Crystal & Space group & Theory & Average volume per atom [A^3/atom] \\
\hline
PaTlRb$_2$Br$_8$ & P2/m, no. 10 & r2SCAN+rVV10 & 41.9 \\